Simulation summary

r2SCAN meta-GGA predicts that TmRuGa₃ in Pm-3m has a Drude plasma frequency of 3.7 eV, an rms Fermi velocity √⟨v_F²⟩ of 0.53 ×10⁶ m/s, a total DOS at the Fermi level (both spins) of 0.32 per eV per atom, a total e–ph coupling constant of 0.37, a transport e-ph coupling strength (λ_tr) of 0.39 and a λ_tr-weighted median phonon energy of 14 meV.

r2SCAN meta-GGA predicts that a neutral Sn vacancy defect in Ruddlesden–Popper Ba₃Sn₂O₇ (Sn-rich) has a net moment change of 0.0 μB.

r2SCAN meta-GGA predicts that Ca₅Ga₃ in I4/mcm has a one-dimensional r.m.s. amplitude of vibration of calcium atoms at 298 K of 0.128 Å and a one-dimensional r.m.s. amplitude of vibration of gallium atoms at 298 K of 0.122 Å.

r2SCAN meta-GGA gives a self-localized electron in MgGeP₂ in I-42d (remark: no self-trapped carrier was found) an energy gain upon self-trapping of 0.00 eV.

r2SCAN meta-GGA gives VRh₂Ir₈ in C2/m an Im ε_inter at ħω = 0.5 eV of 231, an Im ε_inter at ħω = 0.75 eV of 134, an Im ε_inter at ħω = 1 eV of 87, an Im ε_inter at ħω = 1.25 eV of 66, an Im ε_inter at ħω = 1.5 eV of 54 and an Im ε_inter at ħω = 2 eV of 39.

DFT (PBEsol) gives CaAl₂Te₄ in I422 ((110) biaxial strain, ε = +3%) an electron effective mass of 0.29 m₀.

r2SCAN+rVV10 predicts that Na2Pb3I8 in C2/m has a cell volume per atom of 40.9 Å^3/atom.

r2SCAN meta-GGA predicts that In₄NPAs₂ in P-4m2 has a B_0 of 73 GPa.